Crystal	Symmetry	Method	Remark	Result
CdHg3Te5Zn	R3m, rhombohedral	r2SCAN meta-GGA	-	unit cell volume (hexagonal axes) 1022 Å³; number of formula units Z 3
Ag3As2O7	Pnma, orthorhombic	r2SCAN meta-GGA	-	unit cell volume 691.7 Å³; number of formula units Z 4
Sb2V3	R-3m, rhombohedral	r2SCAN meta-GGA	-	volume of the conventional unit cell (hexagonal axes, 30 atoms) 534.0 Å³
CLa3Sn	I4mm, tetragonal	MACE-MPA-0 (machine-learned potential)	doubtful: it relaxed to a cell whose proportions differ from the given one's by over 8%	unit cell volume 286.6 Å³; number of atoms in the cell 10
c-AsB	-	GGA-PBEsol	-	conventional cell volume (Z = 4) 109.1 Å³
Al2Ru	I4/mmm, tetragonal	rVV10	-	volume of the conventional unit cell 85.00 Å³; number of formula units Z 2
K3S6Th2Tl	C2/m, monoclinic	r2SCAN+rVV10	-	cell volume V 690.5 Å³; number of atoms in the cell 24
In3La2N5	Cmc21, orthorhombic	r2SCAN meta-GGA	-	conventional cell volume (Z = 4) 707.6 Å³
O6Pb2TaZr	P4/mmm, tetragonal	GGA-PBEsol	-	unit cell volume 137.4 Å³; number of formula units Z 1
AlB4Sc	Cmmm, orthorhombic	r2SCAN meta-GGA	-	volume of the conventional unit cell 224.2 Å³; number of formula units Z 4
InN	-	MACE-MPA-0+D3(BJ) (machine-learned potential)	-	unit cell volume (Z = 2) 63.24 Å³; volume per atom 15.81 Å³
InGa2PSb2	I-4m2	PET-OMat-S (machine-learned potential)	-	cell volume V 345.0 Å³; number of formula units Z 2